Simulation summary

[DFT (r2SCAN)] Sc2CoCu (P4/mmm, No. 123): log moment slope with log volume = 1.40, hydrostatic bulk modulus = 97.3 GPa
[HSE06 + spin-orbit coupling] Bi3ScO6 (P21/c, No. 14), conduction electrons: Seebeck coefficient at 300 K (doping 1e+18 per cm³) = -433 μV/K, Seebeck coefficient at 300 K (doping 1e+19 per cm³) = -240 μV/K, Seebeck coefficient at 300 K (doping 1e+20 per cm³) = -85 μV/K, Seebeck coefficient at 300 K (doping 1e+21 per cm³) = -73 μV/K
[DFT-PBEsol] Au5Ag4In2 (Pbam, No. 55), neutral point defect Au_In, calculated in a cell of 44 atoms: density of states within about 0.4 eV of the Fermi level = 0.284 states/eV per atom
[DFT (r2SCAN)] InGaS2 (I4/mcm, No. 140): electrons per atom (filled shells, In 5s) = 1.6, band centre from the valence band top (filled shells, In 5s) = -3.28 eV, electrons per atom (filled shells, In 5p) = 1.1, electrons per atom (filled shells, Ga 4s) = 0.9, band centre from the valence band top (filled shells, Ga 4s) = -7.77 eV, electrons per atom (filled shells, Ga 4p) = 1.7
[hybrid DFT (HSE06)] Ba2MgAl2As4 (C2/m, No. 12), neutral point defect V_Al, 36-atom host supercell, chemical potentials taken from the elemental phases (remark: doubtful: it includes the strain energy of another functional's geometry): formation energy = 2.38 eV
[hybrid DFT (HSE06)] Pt8Li (I4/mmm, No. 139): volume = 14.7 Å³/atom
[r²SCAN+DMFT at 600 K with a fixed double counting, paramagnetic] TaMnIr2 (P4/mmm, No. 123): paramagnet's gap by DMFT = 0.0 eV, largest instantaneous local moment along one axis by DMFT = 2.90 μB, lasting local moment by DMFT = 2.42 μB
[DFT (r2SCAN)] YZn12 (I4/mmm, No. 139): resistivity rise at 300 K = 0.35 % per K, resistivity at 77 K = 1.9 μΩ cm, resistivity of 8nm wire along best of three axes at 300 K = 15 μΩ cm, current weighted mean free path at 300 K = 17 nm, Drude lifetime at 300 K = 14 fs, electronic thermal conductivity by Wiedemann Franz at 300 K = 73 W/(m K)
[r²SCAN+rVV10 with HSE06 band edges] stannite-type Cu2CdSnTe4, point defect Sn_Cu, at the defect's most favorable μ limit (remark: further charges may be stable): formation energy with Fermi level at valence band top (charge +3) = 1.17 eV, formation energy with Fermi level at valence band top (charge +2) = 1.09 eV, formation energy with Fermi level at valence band top (charge +1) = 1.12 eV, formation energy with Fermi level at valence band top (charge 0) = 1.81 eV
[DFT (r2SCAN)] BaZr2S4 (Cmcm, No. 63): unscreened plasma energy of free electrons = 1.82 eV, least unscreened plasma energy over polarisations = 0.97 eV, lowest plasmon = 12.95 eV, sunlight absorbed by an opaque piece = 67 %, daylight through a 10 nm film = 54 %, width of hyperbolic range = 0.52 eV
[r²SCAN+rVV10] HgGa2Se3S (P1): field gradient Vzz (S) = -8.98 ×10²¹ V/m², field gradient's asymmetry (S) = 0.46, quadrupole coupling size (S) = 15.1 MHz, highest NQR line (S) = 7.80 MHz
[DFT (r2SCAN)] NdCuSi (P63/mmc, No. 194), (10-10) slab, a half-occupied layer of Nd termination above CuSi: tensile surface stress averaged over directions = -0.1 N/m